First-principles data

With Boltzmann equation in r2SCAN+rVV10, we obtain for hexagonal InC3Te (space group P-6m2) (temperature: 300) a mean fractional phonon linewidth ⟨Γ/ω⟩ at room temperature from vdW-corrected r²SCAN of 0.9 % and a relative coherence contribution to the lattice thermal conductivity at room temperature (BTE, r2SCAN) of 1.00 %.